r²SCAN predicts that Rh<sub>3</sub>RuV<sub>2</sub> (P2/m, no. 10) has a shear modulus of 128 GPa, a Young's modulus of 329 GPa, a Poisson ratio of 0.29, a density of 10.5 g/cm³, a hydrostatic bulk modulus of 261 GPa and a universal anisotropy index of 0.19.
r2SCAN+rVV10 predicts that C<sub>10</sub>H<sub>10</sub>Li<sub>2</sub>O<sub>8</sub>S<sub>2</sub> (P2<sub>1</sub>/c, no. 14) has a shear modulus of 8.5 GPa, a Young's modulus of 22.9 GPa, a Poisson ratio of 0.35, a density of 1.73 g/cm³, a hydrostatic bulk modulus of 22.8 GPa and a universal anisotropy index of 6.5.
r²SCAN gives Ni2MoGa (P4/mmm) a shear modulus of 90.2 GPa, a Young's modulus of 238 GPa, a Poisson ratio of 0.32, a density of 9.50 g/cm³, a hydrostatic bulk modulus of 216 GPa and a universal anisotropy index of 0.93.
r2SCAN+rVV10 predicts that CsNb2S4 (Pnnm) has a shear modulus of 28 GPa and a Young's modulus of 73 GPa.
r2SCAN+rVV10 predicts that C<sub>8</sub>H<sub>6</sub>Cl<sub>3</sub>NO (Pc, no. 7) has a shear modulus of 6.9 GPa, a Young's modulus of 18.0 GPa, a Poisson ratio of 0.29, a density of 1.81 g/cm³, a hydrostatic bulk modulus of 13.7 GPa and a universal anisotropy index of 3.1.
r2SCAN+rVV10 predicts that ordered Mg<sub>0.2</sub>Cd<sub>0.8</sub>Se (R3m, no. 160) has a shear modulus of 14.9 GPa, a Young's modulus of 40.9 GPa, a Poisson ratio of 0.37, a density of 5.17 g/cm³, a hydrostatic bulk modulus of 53.2 GPa and a universal anisotropy index of 1.3.
r²SCAN gives AuPt<sub>2</sub>LaSi (P4/nmm, no. 129) a shear modulus of 25.4 GPa, a Young's modulus of 71.8 GPa, a Poisson ratio of 0.41, a density of 12.9 g/cm³, a hydrostatic bulk modulus of 137 GPa and a universal anisotropy index of 6.1.
r²SCAN predicts that Ag<sub>3</sub>As<sub>2</sub>O<sub>8</sub> (P2<sub>1</sub>/c, no. 14) has a shear modulus of 24.7 GPa, a Young's modulus of 66.8 GPa, a Poisson ratio of 0.35, a density of 5.67 g/cm³, a hydrostatic bulk modulus of 73.6 GPa and a universal anisotropy index of 0.37.